According to r²SCAN, NbPt2Co (P4/mmm) has a cell volume (Z = 1) of 57.66 Å³ and a volume per atom of 14.42 Å³.

At the LDA level, zincblende tin carbide shows a cell volume of 123.7 Å³ and a number of formula units Z of 4.

According to r2SCANh, ordered Sn0.875Si0.125O2 (R-3, rhombohedral) has a cell volume (hexagonal axes) of 751.7 Å³ and a number of atoms in the cell of 72.

At the HSE06 level, MgLiCuSnS4 (I-4, tetragonal) shows a cell volume of 342.9 Å³, a number of formula units Z of 2 and a volume per atom of 21.43 Å³.

At the r²SCAN level, Zr2BiO2 (I4/mmm, tetragonal) shows a cell volume (10 atoms) of 162.9 Å³ and a volume per atom of 16.29 Å³.

At the LDA level, CsKRbLaI6 (R3) shows a cell volume (hexagonal axes) of 1437 Å³, a number of atoms in the cell of 30 and a volume per atom of 47.90 Å³.

According to r²SCAN, ordered Nb3Mo3PbSi0.5Ge0.5 (R3, rhombohedral) has a cell volume (hexagonal axes, 48 atoms) of 811.2 Å³ and a volume per atom of 16.90 Å³.

According to PBEsol, rutile TiO2 (P42/mnm) has a cell volume (Z = 2) of 62.06 Å³.

At the PBEsol level, LiCoAs (P4/nmm, tetragonal) shows a cell volume of 82.65 Å³ and a number of formula units Z of 2.

According to PET-OMAD-S+D3(BJ) (machine-learned potential), AlIn2Ga3As6 (P31m, trigonal) has a cell volume (12 atoms) of 285.0 Å³ and a volume per atom of 23.75 Å³.

At the r²SCAN level, Ba3SrS4 (Pm-3m, cubic) shows a cell volume of 256.7 Å³ and a number of formula units Z of 1.

At the r2SCAN+D3(BJ) level, MgCd2S3 (P-3m1, trigonal) shows a cell volume of 114.5 Å³ and a number of atoms in the cell of 6.

At the r2SCAN+rVV10 level, Tl4ZnCl6 (R-3c, rhombohedral) shows a cell volume (hexagonal axes) of 1853 Å³ and a number of atoms in the cell of 66.

At the r²SCAN level, ScY2AlO6 (R3, rhombohedral) shows a cell volume (hexagonal axes) of 363.6 Å³ and a number of atoms in the cell of 30.

At the r²SCAN level, AlCr2Nb3O12 (P2/c, monoclinic) shows a cell volume (Z = 2) of 375.8 Å³ and a volume per atom of 10.44 Å³.

According to PBEsol, Mn3FeB3C (Pm) has a cell volume (8 atoms) of 62.67 Å³ and a volume per atom of 7.834 Å³.

According to r²SCAN, Sm5Si3C (P63/mcm) has a cell volume (Z = 2) of 431.1 Å³.

At the r²SCAN level, ZrNbCN (P3m1, trigonal) shows a cell volume (Z = 1) of 46.65 Å³.

At the PBE+D3(BJ)-ATM level, AlPO4 (I-4) shows a cell volume (Z = 2) of 181.6 Å³.

At the r2SCAN+rVV10 level, Y2CBr2 (R-3m) shows a cell volume (hexagonal axes) of 354.3 Å³, a number of formula units Z of 3 and a volume per atom of 23.62 Å³.

At the r²SCAN level, Au2ZnSnSe3S (Cm, monoclinic) shows a cell volume (16 atoms) of 401.7 Å³.

According to PBE, ordered CdS0.75Se0.25 (C2/m, monoclinic) has a cell volume of 345.2 Å³, a number of atoms in the cell of 16 and a volume per atom of 21.58 Å³.

According to HSEsol, Zn15Sn16BSb32 (P-4, tetragonal) has a cell volume (64 atoms) of 1964 Å³.

At the r2SCAN-L level, BaMgAg2Al2 (P-3m1, trigonal) shows a cell volume (Z = 1) of 144.0 Å³ and a volume per atom of 24.00 Å³.